DFT results

compound  symmetry  functional  result
AuCuCa$_2$  Cmmm, no. 65  vdW-DF3-opt1  cell volume (Z = 2) 175.3 Å³
Ag$_3$Y$_4$  I4/mmm, no. 139  DFT (r2SCAN)  unit cell volume 357.0 Å³; number of formula units Z 2; volume per atom 25.50 Å³
GaPdMo  P-6m2, no. 187  hybrid DFT (HSE06)  volume of the conventional unit cell 44.60 Å³; number of atoms in the cell 3
HoBi2O4Cl  P4/mmm  r²SCAN+rVV10  volume of the unit cell 130.8 Å³; number of formula units Z 1; volume per atom 16.35 Å³
RuCuC5N6O  I4mm  hybrid DFT (HSE06)  volume of the unit cell 599.4 Å³; number of atoms in the cell 28; volume per atom 21.41 Å³
Ir$_2$Co$_7$Y$_3$  R-3m, no. 166  SevenNet-0 (machine-learned potential)  volume of the unit cell (hexagonal axes) 536.1 Å³; number of atoms in the cell 36
MgZn3Sb4  P21  r²SCAN+rVV10  volume of the unit cell 400.5 Å³; number of atoms in the cell 16; volume per atom 25.03 Å³
TaAu$_3$Se$_4$  P-43m, no. 215  DFT (r2SCAN)  unit cell volume 224.7 Å³; number of atoms in the cell 8; volume per atom 28.08 Å³
AgRbH$_2$I$_4$  I222, no. 23  hybrid DFT (HSE06)  conventional cell volume (Z = 2) 581.9 Å³
AgMgSr  Fmmm, no. 69  PET-OMat-S (machine-learned potential)  unit-cell volume 694.9 Å³; number of atoms in the cell 24
WTaCN  P-6, no. 174  PET-OMat-S (machine-learned potential)  unit cell volume 137.6 Å³; number of atoms in the cell 12; volume per atom 11.47 Å³
SnAgCu$_2$  Pmmn, no. 59  DFT (r2SCAN)  unit cell volume (8 atoms) 125.3 Å³; volume per atom 15.66 Å³
WB$_2$  R-3m, no. 166  DFT (r2SCAN)  conventional cell volume (hexagonal axes) 85.86 Å³; number of formula units Z 3; volume per atom 9.540 Å³
OsTe2  Pa-3  revTPSS  volume of the unit cell 261.5 Å³; number of atoms in the cell 12
In$_3$Tm  Pm-3m, no. 221  rVV10  volume of the unit cell (Z = 1) 100.7 Å³; volume per atom 25.18 Å³
GaZnIr$_2$  Cmmm, no. 65  DFT (PBEsol)  conventional cell volume (8 atoms) 108.1 Å³
Cd$_2$HgTe$_3$  Cc, no. 9  DFT (r2SCAN)  volume of the conventional unit cell (Z = 4) 847.9 Å³
PdAgRbSe$_2$  P2$_1$/m, no. 11  r²SCAN+rVV10  volume of the conventional unit cell 247.6 Å³; number of formula units Z 2
Ga$_2$B$_2$N$_2$SbAs  Cm, no. 8  DFT (r2SCAN)  conventional cell volume 222.2 Å³; number of atoms in the cell 16
SrSnC  P4/nmm  PET-OMAD-S (machine-learned potential)  volume of the conventional unit cell 135.4 Å³; number of atoms in the cell 6; volume per atom 22.57 Å³
In$_3$Zn$_2$Ag$_4$Au$_3$  P3m1, no. 156  DFT (r2SCAN)  cell volume (Z = 1) 223.4 Å³
Sc$_2$Y$_2$SrSi$_2$S  P4/mmm, no. 123  DFT (r2SCAN)  cell volume (Z = 1) 193.7 Å³
ZnGaPO  Pmc21  DFT (r2SCAN)  unit cell volume (8 atoms) 125.1 Å³
Ti$_2$Er$_2$O$_7$ pyrochlore  -  DFT (r2SCAN)  conventional cell volume 1008 Å³; number of atoms in the cell 88